Computed values

rhombohedral Cd₂HgZnS₄ (space group R3m, rhombohedral), under uniaxial strain of +1% in the [11̄00] direction by Stillinger-Weber (force field) (remark: without LO-TO splitting) => highest phonon wavenumber at q = 0 (without LO–TO splitting) 440 cm^-1
NbSn3 (space group Imm2) by r2SCAN meta-GGA => color coordinate L* 79, CIE a* 3, b* coordinate in CIELAB colour space -5, C*_ab 5
rhombohedral Zr₂FeNiSb₂ (space group R3m, rhombohedral) by r2SCAN meta-GGA (remark: without LO-TO splitting) => highest phonon wavenumber at q = 0 (without LO–TO splitting) 264 cm^-1
rhombohedral Bi2Te3 (space group R-3m), holes by r2SCAN+SOC (remark: The undoped crystal's own electrons and holes change the coefficient by 10 μV/K or more up to 10¹⁹ per cm³ at 300 K, up to 10²⁰ at 600 K and up to 10²⁰ at 900 K, and the second set's often at heavier doping and lower temperature too. Those values hang on the gap, and on giving electrons and holes the same relaxation time. r2SCAN usually makes a gap too narrow. HSE06 gives these bands a gap of 0.09 eV) => thermoelectric power at 900 K and a carrier density of 1e+19 cm⁻³ 30 μV K⁻¹, thermoelectric power at 900 K and a carrier density of 1e+20 cm⁻³ 147 μV K⁻¹, thermoelectric power at 900 K and a carrier density of 1e+21 cm⁻³ 129 μV K⁻¹
triclinic C₁₆H₂₈Co₂N₂O₂₂P₄ (space group P1̄, triclinic) by r2SCAN+rVV10 => bulk-to-shear modulus ratio 2.23, longitudinal speed of sound 4.59 km s⁻¹, transverse elastic wave velocity v_t 2.43 km s⁻¹, Debye sound velocity v_D 2.72 km s⁻¹, Debye temperature T_D 388 K, κ_L,min 1.2 W/(m K)
In6MoO12 (space group R-3), (0001) surface, ending in 3 O over 3 O and 3 In by r2SCAN meta-GGA => surface energy 0.72 J/m²
monoclinic Ca₅P₈ (space group C2/m, monoclinic), point defect S_{P}, 4i Wyckoff site with reduced coordinates (0.28, 0, 0.74) by r2SCAN with HSE06 band edges => unpaired electron count at charge +1 0.00, unpaired electron count at charge 0 1, unpaired electron count at charge -1 0.00
orthorhombic Mn₅GeSi₂ (space group Amm2, orthorhombic) by r2SCAN meta-GGA => Mn 3d PDOS at E_F (states/eV/Mn atom) 0.39, Ge 4s PDOS at E_F (states/eV/Ge atom) 0.017, Ge 4p PDOS at E_F (states/eV/Ge atom) 0.14, Si 3p PDOS at E_F (states/eV/Si atom) 0.14
orthorhombic EuY₃ (space group Imm2, orthorhombic), europium-151 Mössbauer spectra by r2SCAN meta-GGA => δ_IS (Eu, rel. to EuF₃) -3.6 mm/s, Eu Mössbauer quadrupole coupling constant e²qQ 5.19 mm/s, electric field gradient (EFG) V_zz at europium nuclei 4.13 ×10²¹ V/m², η_Q(Eu) 0.96
Y4N2S3 (space group C2/m) by r2SCAN shifted to the HSE06 gap => long-wavelength refractive index 2.38, high-frequency dielectric constant 5.64, refractive index n (λ = 589 nm) 2.50, Δn(λ → ∞) 0.037, birefringence at a wavelength of 589 nm 0.047, E_onset (direct absorption, α = 1/μm) 3.28 eV
hexagonal ErHg₃ (space group P6₃/mmc, hexagonal) by r2SCAN meta-GGA => average volume per atom 22.8 Å³ per atom
triclinic FeSnF₆ (space group P1̄, triclinic), (110) face, terminated by F over 2 F by r2SCAN+U => surface energy 0.40 J/m²